DFT results

Calculations on GaPtRh4 (Cmmm, orthorhombic) with r²SCAN yield a Rh 4d partial density of states at the Fermi level per eV per Rh atom of 1.33, a Pt 5d partial density of states at the Fermi level per eV per Pt atom of 0.54, a Ga 4s partial density of states at the Fermi level per eV per Ga atom of 0.052 and a Ga 4p partial density of states at the Fermi level per eV per Ga atom of 0.12.
With r²SCAN, we obtain for Tl11Cd2Rb5 (Amm2, orthorhombic) a Cd 4d partial density of states at the Fermi level per eV per Cd atom of 0.007, a Tl 6s partial density of states at the Fermi level per eV per Tl atom of 0.036 and a Tl 6p partial density of states at the Fermi level per eV per Tl atom of 0.32.
With r²SCAN, we obtain for Zn2Ru4ZrGe (P4/mmm, tetragonal) a Zr 4d partial density of states at the Fermi level per eV per Zr atom of 0.21, a Ru 4d partial density of states at the Fermi level per eV per Ru atom of 1.17, a Zn 3d partial density of states at the Fermi level per eV per Zn atom of 0.040, a Ge 4s partial density of states at the Fermi level per eV per Ge atom of 0.005 and a Ge 4p partial density of states at the Fermi level per eV per Ge atom of 0.15.
Calculations on Cu3Zr4As8 (P-4m2, tetragonal) with r²SCAN yield a Zr 4d partial density of states at the Fermi level per eV per Zr atom of 0.66, a Cu 3d partial density of states at the Fermi level per eV per Cu atom of 0.071, an As 4s partial density of states at the Fermi level per eV per As atom of 0.029 and an As 4p partial density of states at the Fermi level per eV per As atom of 0.16.
Calculations on Ga8Ag3Ho3 (Immm, orthorhombic) with r²SCAN yield a Ho 5d partial density of states at the Fermi level per eV per Ho atom of 0.39, an Ag 4d partial density of states at the Fermi level per eV per Ag atom of 0.048, a Ga 4s partial density of states at the Fermi level per eV per Ga atom of 0.029 and a Ga 4p partial density of states at the Fermi level per eV per Ga atom of 0.12.
Calculations on AlSc2Y6 (P4_2/mnm, tetragonal) with r²SCAN yield an Y 4d partial density of states at the Fermi level per eV per Y atom of 0.92, a Sc 3d partial density of states at the Fermi level per eV per Sc atom of 0.97 and an Al 3p partial density of states at the Fermi level per eV per Al atom of 0.36.
With r²SCAN, we obtain for Fe4Ir3Pd (Pmmm) a Fe 3d partial density of states at the Fermi level per eV per Fe atom of 0.44, an Ir 5d partial density of states at the Fermi level per eV per Ir atom of 0.39 and a Pd 4d partial density of states at the Fermi level per eV per Pd atom of 0.20.
Calculations on Gd3Ir (Pnma) with r²SCAN yield a Gd 5d partial density of states at the Fermi level per eV per Gd atom of 0.74, a Gd 4f partial density of states at the Fermi level per eV per Gd atom of 0.023 and an Ir 5d partial density of states at the Fermi level per eV per Ir atom of 0.21.
With r²SCAN, we obtain for Al2PdY6 (P4_2/mnm, tetragonal) an Y 4d partial density of states at the Fermi level per eV per Y atom of 0.89, a Pd 4d partial density of states at the Fermi level per eV per Pd atom of 0.18 and an Al 3p partial density of states at the Fermi level per eV per Al atom of 0.30.
Calculations on Ga3NiY2 (Pmm2, orthorhombic) with r²SCAN yield an Y 4d partial density of states at the Fermi level per eV per Y atom of 0.64, a Ni 3d partial density of states at the Fermi level per eV per Ni atom of 0.51, a Ga 4s partial density of states at the Fermi level per eV per Ga atom of 0.014 and a Ga 4p partial density of states at the Fermi level per eV per Ga atom of 0.33.
Calculations on Zr3Ni12Ga (P4/mmm) with r²SCAN yield a Zr 4d partial density of states at the Fermi level per eV per Zr atom of 0.13, a Ni 3d partial density of states at the Fermi level per eV per Ni atom of 0.35, a Ga 4s partial density of states at the Fermi level per eV per Ga atom of 0.023 and a Ga 4p partial density of states at the Fermi level per eV per Ga atom of 0.13.
Calculations on SnCuRh2 (P4/mmm, tetragonal) with r²SCAN yield a Rh 4d partial density of states at the Fermi level per eV per Rh atom of 0.70, a Cu 3d partial density of states at the Fermi level per eV per Cu atom of 0.35, a Sn 5s partial density of states at the Fermi level per eV per Sn atom of 0.022 and a Sn 5p partial density of states at the Fermi level per eV per Sn atom of 0.094.
Calculations on Ga2Sr5Sb (I4/mcm, tetragonal) with r²SCAN yield a Sr 4d partial density of states at the Fermi level per eV per Sr atom of 0.33, a Ga 4s partial density of states at the Fermi level per eV per Ga atom of 0.011, a Ga 4p partial density of states at the Fermi level per eV per Ga atom of 0.51, a Sb 5s partial density of states at the Fermi level per eV per Sb atom of 0.002 and a Sb 5p partial density of states at the Fermi level per eV per Sb atom of 0.062.
Calculations on Ga3Rh2La (Cmcm, orthorhombic) with r²SCAN yield a La 5d partial density of states at the Fermi level per eV per La atom of 0.69, a La 4f partial density of states at the Fermi level per eV per La atom of 0.092, a Rh 4d partial density of states at the Fermi level per eV per Rh atom of 0.45, a Ga 4s partial density of states at the Fermi level per eV per Ga atom of 0.030 and a Ga 4p partial density of states at the Fermi level per eV per Ga atom of 0.30.
Calculations on In2Pd2Mg (P4/mbm, tetragonal) with r²SCAN yield a Pd 4d partial density of states at the Fermi level per eV per Pd atom of 0.10, an In 5s partial density of states at the Fermi level per eV per In atom of 0.040 and an In 5p partial density of states at the Fermi level per eV per In atom of 0.28.
With r²SCAN, we obtain for Sn4Sr3Ba2 (P2_1/c, monoclinic) a Ba 5d partial density of states at the Fermi level per eV per Ba atom of 0.65, a Sr 4d partial density of states at the Fermi level per eV per Sr atom of 0.60, a Sn 5s partial density of states at the Fermi level per eV per Sn atom of 0.007 and a Sn 5p partial density of states at the Fermi level per eV per Sn atom of 1.14.